DFT results

Ga2Pd8As (C2/m); r2SCAN; perceptual lightness L*: 78; colour parameter a*: 1; CIELAB b*: 4; C* (CIELAB color): 4
hexagonal Na3As(0001) deposited on hexagonal ZnO(11-20); r2SCAN+rVV10; ideal work of separation (W_sep): 1.02 J m⁻²; shortest interatomic distance across the interface: 2.15 Å; interfacial dipole: -1.97 eV